Computed values

r²SCAN+rVV10 gives GdI (R-3m) an interband ε_2 at 0.5 eV of 4.3, an interband ε_2 at 0.75 eV of 3.3, an interband ε_2 at 1 eV of 3.8, an interband ε_2 at 1.25 eV of 8.5, an interband ε_2 at 1.5 eV of 5.3 and an interband ε_2 at 2 eV of 5.3. r2SCAN gives BaMgAuZn2 (Imm2) a CIE 1976 lightness of 83, a colour parameter a* of 9, a CIE b* of 4 and a C*_ab of 9. AM05 gives MoMn2Al (Fm-3m) an E_f of -0.2 eV/atom. r²SCAN+D3(BJ)-ATM gives the (11-20) facet of Zr3VIn2C2 (P3m1) (6.5 Å thick layer) (remark: doubtful: it includes the strain energy of another functional's geometry) a specific surface energy of 2.1 J m⁻². r²SCAN+rVV10 with HSE06 band edges gives Fd-3m HfW2(100) on I4/mmm Ba4Sb2O(001) (remark: this method failed a lab check: a barrier's change between two metals on one substrate) an electron injection barrier of 0.39 eV and a hole injection barrier of 0.56 eV. r²SCAN+U gives cubic perovskite potassium trifluoronickelate a mean phonon frequency ⟨ω⟩ for K atoms of 134 1/cm, a mean phonon frequency ⟨ω⟩ for Ni atoms of 242 1/cm and a mean phonon frequency ⟨ω⟩ for F atoms of 268 1/cm. HSE06 predicts that the point defect As_Ga in chalcopyrite GaAlAs2 (remark: further charges may be stable) has an ε(+2/+1) − E_v of 0.55 eV, an E_c − ε(+2/+1) of 1.53 eV, an ε(+1/0) − E_v of 0.98 eV and an E_c − ε(+1/0) of 1.09 eV. rVV10 gives MgLa2HfO6 (C2/m) (remark: doubtful: it includes the strain energy of another functional's geometry) an E_f of -3.6 eV/atom. r²SCAN+rVV10 gives ZnPo (F-43m) (temperature: 300) a lattice thermal conductivity along the most conductive direction at 300 K (BTE, r2SCAN) of 10.88 W/mK, an average lattice thermal conductivity κ_L at 300 K without isotope scattering (Boltzmann transport equation, r2SCAN) of 11.04 W/mK, a fractional four-phonon contribution to the inverse lifetime of heat-carrying phonons at 300 K from Boltzmann transport theory at the r2SCAN level of 44.1 %, a phonon mean-free-path at a normalised accumulated thermal conductivity of 0.5 at 300 K (Peierls–Boltzmann equation, r²SCAN) of 240.2 nm, a phononic thermal conductivity κ_ph parallel to the crystallographic a axis at 300 K from the BTE at the r2SCAN level of 10.88 W/mK and a b-axis κ_l at T = 300 K obtained by solving the BTE with the r²SCAN functional of 10.88 W/mK. r2SCAN gives Ni2IrCu (Cmmm) a single-crystal elastic constant C11 of 383 GPa, a single-crystal elastic constant C12 of 191 GPa, a single-crystal elastic constant C13 of 123 GPa, a single-crystal elastic constant C22 of 315 GPa, a single-crystal elastic constant C23 of 200 GPa and a single-crystal elastic constant C33 of 436 GPa. r²SCAN+U predicts that Rb2NpI2Br4 (I4/mmm) has a modulus of the Np atomic spin moment with SO coupling of 2.86 μB. r2SCAN predicts that BaNd2O4 (Pnma) (300 K) has a median MFP of heat-carrying phonons of 18 nm, a median speed of heat-carrying phonons of 2.3 km s⁻¹ and a median phonon scattering time for heat-carrying modes of 7.5 ps. r²SCAN with HSE06 band edges gives the point defect P_i in beta-trisilicon tetranitride a spectral width of the emission at T = 300 K (h⁺ capture, initial q = -1) of 0.63 eV. r²SCAN+rVV10 gives PdSnTe4 (P2/m) a palladium 4d occupation number per atom of 9.1, an occupied Pd 4d band center relative to the Fermi level of -3.74 eV, a tin 5s occupation number per atom of 1.5, an occupied Sn 5s band center relative to the Fermi level of -7.44 eV, a tin 5p occupation number per atom of 2.3 and a tellurium 5s occupation number per atom of 1.9. r²SCAN+rVV10 with HSE06 band edges gives the point defect Cr_Mg in Mg2TeSe (Cm) (2a position (0.23, 0, 0.74), optimal growth conditions for forming this defect) a formation energy at the VBM for charge state +2 of 0.37 eV, a formation energy at the VBM for charge state +1 of 0.21 eV, a formation energy at the VBM for charge state 0 of 1.00 eV, a formation energy at the VBM for charge state -1 of 3.09 eV and a formation energy at the VBM for charge state -2 of 7.08 eV. r2SCAN predicts that TiPdZn (P4/nmm) has a density of states at the Fermi energy of 0.52 per eV per atom.